Simulation summary

We ran PET-OMat-S (machine-learned potential) on orthorhombic Ga2V5ZrN2 [#38] and found that its VRH shear modulus G is 76.22 GPa, its E_VRH is 197.4 GPa, its highest Gamma-point phonon wavenumber of the calculated cell is 616.2 1/cm, its E_mix (ref. Zr3GaN and V3GaN, both Cmcm) is 41.55 meV atom⁻¹, its Poisson's ratio (Voigt–Reuss–Hill average) is 0.295 and its polycrystalline longitudinal sound velocity is 6.280 km s⁻¹.